Within r2SCAN meta-GGA, substitutional Ag on the Mg site in BaCaMg (No. 107) (1/9 substitution) is found to have an average DOS within approximately ±0.4 eV of the Fermi level of 1.015 states/eV per atom.

LiPb2IO6 (No. 12) was studied in r2SCAN meta-GGA, where its electron occupation of the 6s subshell per lead atom equals 1.9, its barycentre of the filled part of the Pb 6s band referenced to the valence band edge Ev equals -5.32 eV, its electron occupation of the 6p subshell per lead atom equals 0.9, its barycentre of the filled part of the Pb 6p band referenced to the valence band edge Ev equals -3.10 eV, its electron occupation of the 5p subshell per iodine atom equals 1.4 and its barycentre of the filled part of the I 5p band referenced to the valence band edge Ev equals -6.08 eV.

MgPtPd2 (No. 123) was studied in SCAN, where its theoretical band gap Eg equals 0.0 eV.

Within r2SCAN meta-GGA, CaPdIn4 (No. 63) is found to have a principal EFG component Vzz at the Ca site of 2.02 ×10²¹ V/m², a η of the EFG at Ca of 0.17, an absolute value of eQV_zz/h at the calcium nucleus of 1.99 MHz and a highest-frequency Ca NQR line of 0.425 MHz.

Holes in weberite-type Ag2Te2O7 was studied in HSE06 with spin–orbit coupling (remark: The holes are so heavy that they may hop rather than move in bands, which the calculation assumes), where its Seebeck coefficient at 900 K and a carrier concentration of 1e+18 cm⁻³ equals -344 uV/K, its Seebeck coefficient at 900 K and a carrier concentration of 1e+19 cm⁻³ equals -263 uV/K, its Seebeck coefficient at 900 K and a carrier concentration of 1e+20 cm⁻³ equals 365 uV/K and its Seebeck coefficient at 900 K and a carrier concentration of 1e+21 cm⁻³ equals 241 uV/K.

Within r²SCAN+U, eldfellite (sodium iron(III) sulfate) (absolute temperature 300 K) is found to have a median speed of heat-carrying phonons of 2.8 km/s.

Within r²SCAN+rVV10 with HSE06 band edges, Ta(100)/1L-phosphorene (remark: the sheet didn't stay whole; this method failed a lab check: a barrier's change between two contacts, against spectra) is found to have an electron injection barrier of 0.786 eV and a hole injection barrier of 0.731 eV.

Within MACE-MPA-0 (machine-learned potential), hexagonal lanthanum oxysulfide (No. 164) (+1.5% (0001) biaxial strain) is found to have an E_strain of 4.200 meV atom⁻¹ and a ⟨σ∥⟩ (tension positive) of 2.188 GPa.

Within r²SCAN+U+rVV10, CsBaCo2Br8 (P-1) is found to have an atomic volume of 35 Å^3/atom.

Y2MnNi3 (P-3m1) was studied in r2SCAN meta-GGA, where its K0 equals 100 GPa.

Nb11Os (Immm) (at 6 GPa) was studied in optPBE-vdW, where its atomic volume equals 17 Å^3/atom.

Ti2Pt2GaAl (P-6m2) was studied in r2SCAN meta-GGA, where its principal EFG component Vzz at the Ti site equals -3.97 ×10²¹ V/m², its η of the EFG at Ti equals 0.00, its absolute value of eQV_zz/h at the titanium nucleus equals 23.7 MHz, its highest-frequency Ti NQR line equals 5.08 MHz, its principal EFG component Vzz at the Ga site equals 9.54 ×10²¹ V/m² and its η of the EFG at Ga equals 0.00.

Within r2SCAN meta-GGA, a neutral vacant Ti site in Ti2V3Fe (No. 166) (under titanium-rich conditions) (remark: ends as V on Ti's site beside a vacancy of V) is found to have an unrelaxed formation energy E_f of 5.03 eV and a net moment change of 0.4 μ_B.

Within r²SCAN+rVV10, MgHg2S3 (No. 36) (absolute temperature 300 K) is found to have a lattice thermal conductivity κL of an individual 100 nm crystallite along the a axis of 0.41 W/(m·K), an intragranular κ_lat along the b axis (grain size 100 nm) of 0.45 W/(m·K) and a lattice thermal conductivity κL of an individual 100 nm crystallite along the c axis of 0.66 W/(m·K).

Within PBEsol+SOC, DyFe2O6 (P-31m) is found to have an average DOS within approximately ±0.2 eV of the Fermi level of 1.390 states/eV per atom, a maximum local spin moment of 4.756 μ_B and a largest absolute orbital contribution to an atom's magnetic moment of 2.534 μ_B.

YCoAl2 (No. 63) (uniaxial strain ∥ [100]: +1.5%) was studied in AM05, where its atomic volume equals 17 Å^3/atom.